When hole transport in orthorhombic CdF3K [Pnma] is calculated with r2SCAN+SOC, the S (900 K, doping 1e+18 cm⁻³) is 804 μV/K, the S (900 K, doping 1e+19 cm⁻³) is 606 μV/K, the S (900 K, doping 1e+20 cm⁻³) is 407 μV/K and the S (900 K, doping 1e+21 cm⁻³) is 208 μV/K. We ran HSE06+SOC on CB electrons in FO3TiY [C2/m] (remark: The electrons are so heavy that they may hop rather than move in bands, which the calculation assumes) and found that its S (900 K, doping 1e+18 cm⁻³) is -794 μV/K, its S (900 K, doping 1e+19 cm⁻³) is -595 μV/K, its S (900 K, doping 1e+20 cm⁻³) is -396 μV/K and its S (900 K, doping 1e+21 cm⁻³) is -193 μV/K. We ran r2SCAN+SOC on hole transport in CdP4 [P2_1/c] (remark: The undoped crystal's own electrons and holes change the coefficient by 10 μV/K or more up to 10¹⁹ per cm³ at 900 K, and the second set's often at heavier doping and lower temperature too. Those values hang on the gap, and on giving electrons and holes the same relaxation time. r2SCAN usually makes a gap too narrow. HSE06 gives these bands a gap of 1.03 eV) and found that its S (900 K, doping 1e+18 cm⁻³) is 261 μV/K, its S (900 K, doping 1e+19 cm⁻³) is 390 μV/K, its S (900 K, doping 1e+20 cm⁻³) is 239 μV/K and its S (900 K, doping 1e+21 cm⁻³) is 97 μV/K. We ran r2SCAN+SOC on holes in CaZnOS [P63mc] and found that its S (900 K, doping 1e+18 cm⁻³) is 723 μV/K, its S (900 K, doping 1e+19 cm⁻³) is 525 μV/K, its S (900 K, doping 1e+20 cm⁻³) is 329 μV/K and its S (900 K, doping 1e+21 cm⁻³) is 154 μV/K. When hole transport in AuPS4 [P-1] is calculated with r2SCAN+SOC (remark: The undoped crystal's own electrons and holes change the coefficient by 10 μV/K or more up to 10¹⁸ per cm³ at 900 K, and the second set's often at heavier doping and lower temperature too. Those values hang on the gap, and on giving electrons and holes the same relaxation time. r2SCAN usually makes a gap too narrow. HSE06 gives these bands a gap of 1.90 eV), the S (900 K, doping 1e+18 cm⁻³) is 634 μV/K, the S (900 K, doping 1e+19 cm⁻³) is 478 μV/K, the S (900 K, doping 1e+20 cm⁻³) is 284 μV/K and the S (900 K, doping 1e+21 cm⁻³) is 105 μV/K. When electrons in In2TeO6 [P321] is calculated with r2SCAN+SOC, the S (900 K, doping 1e+18 cm⁻³) is -456 μV/K, the S (900 K, doping 1e+19 cm⁻³) is -262 μV/K and the S (900 K, doping 1e+20 cm⁻³) is -101 μV/K. When hole transport in benitoite-type KMgO9P3 is calculated with HSE06+SOC, the S (900 K, doping 1e+18 cm⁻³) is 794 μV/K, the S (900 K, doping 1e+19 cm⁻³) is 596 μV/K, the S (900 K, doping 1e+20 cm⁻³) is 397 μV/K and the S (900 K, doping 1e+21 cm⁻³) is 199 μV/K. We ran r2SCAN+SOC on hole transport in F6In2Si [Fmmm] and found that its S (900 K, doping 1e+18 cm⁻³) is 660 μV/K, its S (900 K, doping 1e+19 cm⁻³) is 462 μV/K, its S (900 K, doping 1e+20 cm⁻³) is 266 μV/K and its S (900 K, doping 1e+21 cm⁻³) is 98 μV/K. When CB electrons in O6PdSr2Zr [P2_1/c] is calculated with HSE06+SOC, the S (900 K, doping 1e+18 cm⁻³) is -730 μV/K, the S (900 K, doping 1e+19 cm⁻³) is -532 μV/K, the S (900 K, doping 1e+20 cm⁻³) is -334 μV/K and the S (900 K, doping 1e+21 cm⁻³) is -138 μV/K. When CB electrons in C6H8AgN3O2 [P2_1] is calculated with HSE06+SOC, the S (900 K, doping 1e+18 cm⁻³) is -732 μV/K, the S (900 K, doping 1e+19 cm⁻³) is -534 μV/K, the S (900 K, doping 1e+20 cm⁻³) is -335 μV/K and the S (900 K, doping 1e+21 cm⁻³) is -135 μV/K. We ran HSE06+SOC on hole transport in B12H12K2 [Fm-3] (remark: The holes are so heavy that they may hop rather than move in bands, which the calculation assumes) and found that its S (900 K, doping 1e+18 cm⁻³) is 969 μV/K, its S (900 K, doping 1e+19 cm⁻³) is 770 μV/K, its S (900 K, doping 1e+20 cm⁻³) is 572 μV/K and its S (900 K, doping 1e+21 cm⁻³) is 374 μV/K. We ran HSE06+SOC on CB electrons in B4Ti3 [Immm] and found that its S (900 K, doping 1e+18 cm⁻³) is -3 μV/K, its S (900 K, doping 1e+19 cm⁻³) is -3 μV/K, its S (900 K, doping 1e+20 cm⁻³) is -3 μV/K and its S (900 K, doping 1e+21 cm⁻³) is -4 μV/K. We ran r2SCAN+SOC on hole transport in Cd4MgTe5 [I-4m2] and found that its S (900 K, doping 1e+18 cm⁻³) is 630 μV/K, its S (900 K, doping 1e+19 cm⁻³) is 433 μV/K, its S (900 K, doping 1e+20 cm⁻³) is 242 μV/K and its S (900 K, doping 1e+21 cm⁻³) is 93 μV/K. When hole transport in rucklidgeite (Bi2PbTe4) [R-3m] is calculated with HSE06+SOC, the S (900 K, doping 1e+18 cm⁻³) is 42 μV/K, the S (900 K, doping 1e+19 cm⁻³) is 81 μV/K and the S (900 K, doping 1e+20 cm⁻³) is 204 μV/K. When CB electrons in columbite-type MgO6V2 [Pbcn] is calculated with HSE06+SOC, the S (900 K, doping 1e+18 cm⁻³) is -840 μV/K, the S (900 K, doping 1e+19 cm⁻³) is -642 μV/K, the S (900 K, doping 1e+20 cm⁻³) is -443 μV/K and the S (900 K, doping 1e+21 cm⁻³) is -246 μV/K. We ran HSE06+SOC on electrons in Ca3PbH2 [Cmcm] and found that its S (900 K, doping 1e+18 cm⁻³) is -128 μV/K, its S (900 K, doping 1e+19 cm⁻³) is -186 μV/K and its S (900 K, doping 1e+20 cm⁻³) is -133 μV/K. When hole transport in half-Heusler NbRuSb is calculated with HSE06+SOC, the S (900 K, doping 1e+18 cm⁻³) is 537 μV/K, the S (900 K, doping 1e+19 cm⁻³) is 562 μV/K, the S (900 K, doping 1e+20 cm⁻³) is 368 μV/K and the S (900 K, doping 1e+21 cm⁻³) is 183 μV/K. We ran r2SCAN+SOC on hole transport in Ag(C4H4N2)(NO2) [C2/c] and found that its S (900 K, doping 1e+18 cm⁻³) is 779 μV/K, its S (900 K, doping 1e+19 cm⁻³) is 582 μV/K, its S (900 K, doping 1e+20 cm⁻³) is 384 μV/K and its S (900 K, doping 1e+21 cm⁻³) is 189 μV/K. When CB electrons in OSeTh [P4/nmm] is calculated with HSE06+SOC, the S (900 K, doping 1e+18 cm⁻³) is -535 μV/K, the S (900 K, doping 1e+19 cm⁻³) is -338 μV/K and the S (900 K, doping 1e+20 cm⁻³) is -156 μV/K. We ran r2SCAN+SOC on CB electrons in HfMg2N4Zr [P2/m] and found that its S (900 K, doping 1e+18 cm⁻³) is -639 μV/K, its S (900 K, doping 1e+19 cm⁻³) is -441 μV/K, its S (900 K, doping 1e+20 cm⁻³) is -249 μV/K and its S (900 K, doping 1e+21 cm⁻³) is -92 μV/K. We ran r2SCAN+SOC on CB electrons in GeIn4S3 [I4/mmm] (remark: The undoped crystal's own electrons and holes change the coefficient by 10 μV/K or more up to 10²¹ per cm³ at 300 K, up to 10²¹ at 600 K and up to 10²¹ at 900 K, and the second set's often at heavier doping and lower temperature too. Those values hang on the overlap, and on giving electrons and holes the same relaxation time. r2SCAN can close a real gap. HSE06 gives these bands no gap) and found that its S (900 K, doping 1e+18 cm⁻³) is -8 μV/K, its S (900 K, doping 1e+19 cm⁻³) is -8 μV/K, its S (900 K, doping 1e+20 cm⁻³) is -7 μV/K and its S (900 K, doping 1e+21 cm⁻³) is -5 μV/K. When electrons in La4NiO8 [Cmmm] is calculated with r2SCAN+U+SOC (remark: The undoped crystal's own electrons and holes change the coefficient by 10 μV/K or more up to 10¹⁹ per cm³ at 900 K, and the second set's often at heavier doping and lower temperature too. Those values hang on the gap, and on giving electrons and holes the same relaxation time. HSE06 gives these bands a gap of 2.18 eV), the S (900 K, doping 1e+18 cm⁻³) is -166 μV/K, the S (900 K, doping 1e+19 cm⁻³) is -541 μV/K, the S (900 K, doping 1e+20 cm⁻³) is -379 μV/K and the S (900 K, doping 1e+21 cm⁻³) is -179 μV/K. When electrons in CaPb2UO6 [P21/c] is calculated with HSE06+SOC (remark: The electrons are so heavy that they may hop rather than move in bands, which the calculation assumes), the S (900 K, doping 1e+18 cm⁻³) is -817 μV/K, the S (900 K, doping 1e+19 cm⁻³) is -618 μV/K, the S (900 K, doping 1e+20 cm⁻³) is -420 μV/K and the S (900 K, doping 1e+21 cm⁻³) is -217 μV/K. When CB electrons in F7SnTa [P2_1/m] is calculated with r2SCAN+SOC (remark: The electrons are so heavy that they may hop rather than move in bands, which the calculation assumes), the S (900 K, doping 1e+18 cm⁻³) is -819 μV/K, the S (900 K, doping 1e+19 cm⁻³) is -621 μV/K, the S (900 K, doping 1e+20 cm⁻³) is -422 μV/K and the S (900 K, doping 1e+21 cm⁻³) is -226 μV/K.